First-principles data

CoNi3Se2S2 (Cmm2, #35) by r2SCAN meta-GGA -> energy above the convex hull 67 meV per atom, energy of cohesion 4.06 eV atom⁻¹, electronic density of states at the Fermi level N(E_F) 0.60 per eV per atom, unrenormalised electronic heat capacity coefficient 11.28 mJ/(mol K²), crystallographic density D_x 5.42 g/cc